Calculated properties

r²SCAN with HSE06 band edges gives a Cl-on-O substitution in orthorhombic Lu2Mo3O12 (8d: 0.17, 0.36, 0.21) a (+/0) CTL above the VBM of 3.94 eV and a (+/0) CTL below the CBM of 1.54 eV.

DD-RSH-CAM predicts that a Mg-on-In substitution in In2Se2S in C2/m (on the 4i (0.34, 0, -0.0) site) (remark: further charges may be stable; The perfect crystal gains by a distortion that a defect or a carrier set off in another calculation, so it is probably unstable at 0 K, and these numbers are for the undistorted form) has a (3+/+) CTL above the VBM of 0.42 eV, a (3+/+) CTL below the CBM of 1.94 eV, a (+/−) CTL above the VBM of 0.67 eV and a (+/−) CTL below the CBM of 1.69 eV.